formula, space group, functional, modulus of the lithium nuclear quadrupole coupling e²Qq/h [MHz], highest Li NQR frequency [MHz], zz component of the Zr electric-field-gradient tensor in its principal axis system [×10²¹ V/m²], asymmetry parameter η of the Zr EFG tensor, modulus of the zirconium nuclear quadrupole coupling e²Qq/h [MHz], highest Zr NQR frequency [MHz]
RbLiZrS₃, P2₁/m, r²SCAN, 0.021, 0.011, -3.57, 0.67, 15.2, 4.25